According to r2SCAN meta-GGA, triclinic Na2BSO4F3 in P-1, No. 2 has a cell volume (22 atoms) of 259.4 Å³.
At the DFT-LDA level, MnSi2 in I4/mcm shows a cell volume (12 atoms) of 144.3 Å³.
According to OFR2, monoclinic VWAs4 in C2/m, No. 12 has a cell volume of 391.7 Å³ and a number of formula units Z of 4.
At the DFT (PBEsol) level, B2 NiAl in Pm-3m, No. 221 shows a cell volume (Z = 1) of 23.47 Å³.